WC (R3m) / vdW-DF-C09 / unit cell volume (hexagonal axes): 124.9 Å³ / number of atoms in the cell: 12
SrAg₂SiSTe₃ (Cm) / MACE-MPA-0 (machine-learned potential) / unit-cell volume (16 atoms): 492.7 Å³